r2SCAN meta-GGA gives CaZn₂In [Fm-3m, no. 225] an absorption cross section per particle volume (C_abs/V) for a small sphere immersed in water, 400 to 700 nm of 15 μm²/μm³ and an absorption cross section per particle volume (C_abs/V) for a small sphere immersed in water, 700 to 1350 nm of 3.3 μm²/μm³. r2SCAN meta-GGA predicts that BaPt2GeBi [P21/m] has an absorption cross section per particle volume (C_abs/V) for a small sphere immersed in water, 400 to 700 nm of 20 μm²/μm³ and an absorption cross section per particle volume (C_abs/V) for a small sphere immersed in water, 700 to 1350 nm of 6.2 μm²/μm³. r2SCAN+rVV10 gives BaAuTe2 [I-42d] an absorption cross section per particle volume (C_abs/V) for a small sphere immersed in water, 400 to 700 nm of 9.3 μm²/μm³ and an absorption cross section per particle volume (C_abs/V) for a small sphere immersed in water, 700 to 1350 nm of 3.7 μm²/μm³. r2SCAN meta-GGA predicts that HfTiN [Cmmm, no. 65] has an absorption cross section per particle volume (C_abs/V) for a small sphere immersed in water, 400 to 700 nm of 16 μm²/μm³ and an absorption cross section per particle volume (C_abs/V) for a small sphere immersed in water, 700 to 1350 nm of 7.0 μm²/μm³. r2SCAN meta-GGA gives Hf₃NiIr₂Zn₂Al [Amm2, no. 38] an absorption cross section per particle volume (C_abs/V) for a small sphere immersed in water, 400 to 700 nm of 13 μm²/μm³ and an absorption cross section per particle volume (C_abs/V) for a small sphere immersed in water, 700 to 1350 nm of 5.6 μm²/μm³. r2SCAN meta-GGA predicts that BaIr₃Sn₂ [P6/mmm, no. 191] has an absorption cross section per particle volume (C_abs/V) for a small sphere immersed in water, 400 to 700 nm of 23 μm²/μm³ and an absorption cross section per particle volume (C_abs/V) for a small sphere immersed in water, 700 to 1350 nm of 5.1 μm²/μm³. r2SCAN meta-GGA gives W₃CrB₃ [Cmcm, no. 63] an absorption cross section per particle volume (C_abs/V) for a small sphere immersed in water, 400 to 700 nm of 14 μm²/μm³ and an absorption cross section per particle volume (C_abs/V) for a small sphere immersed in water, 700 to 1350 nm of 3.6 μm²/μm³. r2SCAN meta-GGA predicts that Rh₆Zn₅Sn [Cmmm, no. 65] has an absorption cross section per particle volume (C_abs/V) for a small sphere immersed in water, 400 to 700 nm of 18 μm²/μm³ and an absorption cross section per particle volume (C_abs/V) for a small sphere immersed in water, 700 to 1350 nm of 7.9 μm²/μm³. r2SCAN+rVV10 predicts that La2SbP [P4/mmm] has an absorption cross section per particle volume (C_abs/V) for a small sphere immersed in water, 400 to 700 nm of 11 μm²/μm³ and an absorption cross section per particle volume (C_abs/V) for a small sphere immersed in water, 700 to 1350 nm of 4.8 μm²/μm³. r2SCAN meta-GGA predicts that Y₄As₃S [I4/mmm, no. 139] has an absorption cross section per particle volume (C_abs/V) for a small sphere immersed in water, 400 to 700 nm of 9.9 μm²/μm³ and an absorption cross section per particle volume (C_abs/V) for a small sphere immersed in water, 700 to 1350 nm of 14 μm²/μm³. r2SCAN+rVV10 gives La3SbAs2 [Immm] an absorption cross section per particle volume (C_abs/V) for a small sphere immersed in water, 400 to 700 nm of 11 μm²/μm³ and an absorption cross section per particle volume (C_abs/V) for a small sphere immersed in water, 700 to 1350 nm of 4.7 μm²/μm³. r2SCAN meta-GGA predicts that ThCu₂ [P6/mmm, no. 191] has an absorption cross section per particle volume (C_abs/V) for a small sphere immersed in water, 400 to 700 nm of 22 μm²/μm³ and an absorption cross section per particle volume (C_abs/V) for a small sphere immersed in water, 700 to 1350 nm of 3.3 μm²/μm³. r2SCAN meta-GGA predicts that Pd₂Ag [C2/m, no. 12] has an absorption cross section per particle volume (C_abs/V) for a small sphere immersed in water, 400 to 700 nm of 19 μm²/μm³ and an absorption cross section per particle volume (C_abs/V) for a small sphere immersed in water, 700 to 1350 nm of 5.1 μm²/μm³. r2SCAN meta-GGA predicts that SrNiZn₂ [Cmcm, no. 63] has an absorption cross section per particle volume (C_abs/V) for a small sphere immersed in water, 400 to 700 nm of 26 μm²/μm³ and an absorption cross section per particle volume (C_abs/V) for a small sphere immersed in water, 700 to 1350 nm of 6.5 μm²/μm³. r2SCAN meta-GGA predicts that Y₂Ru₂Zn [Immm, no. 71] has an absorption cross section per particle volume (C_abs/V) for a small sphere immersed in water, 400 to 700 nm of 14 μm²/μm³ and an absorption cross section per particle volume (C_abs/V) for a small sphere immersed in water, 700 to 1350 nm of 5.1 μm²/μm³. r2SCAN meta-GGA gives Mg₃Rh₄Ga [P4/mmm, no. 123] an absorption cross section per particle volume (C_abs/V) for a small sphere immersed in water, 400 to 700 nm of 22 μm²/μm³ and an absorption cross section per particle volume (C_abs/V) for a small sphere immersed in water, 700 to 1350 nm of 7.2 μm²/μm³. r2SCAN meta-GGA gives CaZn₃In [Cmme, no. 67] an absorption cross section per particle volume (C_abs/V) for a small sphere immersed in water, 400 to 700 nm of 20 μm²/μm³ and an absorption cross section per particle volume (C_abs/V) for a small sphere immersed in water, 700 to 1350 nm of 4.3 μm²/μm³. r2SCAN meta-GGA gives Cu3Au [P63/mmc] an absorption cross section per particle volume (C_abs/V) for a small sphere immersed in water, 400 to 700 nm of 23 μm²/μm³ and an absorption cross section per particle volume (C_abs/V) for a small sphere immersed in water, 700 to 1350 nm of 3.1 μm²/μm³. r2SCAN+U gives Mn₂FeF₈ [I-42m, no. 121] an absorption cross section per particle volume (C_abs/V) for a small sphere immersed in water, 400 to 700 nm of 8.3 μm²/μm³ and an absorption cross section per particle volume (C_abs/V) for a small sphere immersed in water, 700 to 1350 nm of 7.5 μm²/μm³. r2SCAN meta-GGA gives La3Pd2Sn4 [C2/m] an absorption cross section per particle volume (C_abs/V) for a small sphere immersed in water, 400 to 700 nm of 15 μm²/μm³ and an absorption cross section per particle volume (C_abs/V) for a small sphere immersed in water, 700 to 1350 nm of 6.1 μm²/μm³. r2SCAN meta-GGA predicts that NbSiAs [P4/nmm, no. 129] has an absorption cross section per particle volume (C_abs/V) for a small sphere immersed in water, 400 to 700 nm of 6.3 μm²/μm³ and an absorption cross section per particle volume (C_abs/V) for a small sphere immersed in water, 700 to 1350 nm of 3.6 μm²/μm³. r2SCAN meta-GGA gives MnRhGe [Ima2, no. 46] an absorption cross section per particle volume (C_abs/V) for a small sphere immersed in water, 400 to 700 nm of 12 μm²/μm³ and an absorption cross section per particle volume (C_abs/V) for a small sphere immersed in water, 700 to 1350 nm of 4.4 μm²/μm³. r2SCAN meta-GGA predicts that CaY₂Si₆ [P6/mmm, no. 191] has an absorption cross section per particle volume (C_abs/V) for a small sphere immersed in water, 400 to 700 nm of 17 μm²/μm³ and an absorption cross section per particle volume (C_abs/V) for a small sphere immersed in water, 700 to 1350 nm of 3.5 μm²/μm³. r2SCAN meta-GGA predicts that BaAuGe [P-6m2, no. 187] has an absorption cross section per particle volume (C_abs/V) for a small sphere immersed in water, 400 to 700 nm of 29 μm²/μm³ and an absorption cross section per particle volume (C_abs/V) for a small sphere immersed in water, 700 to 1350 nm of 5.1 μm²/μm³.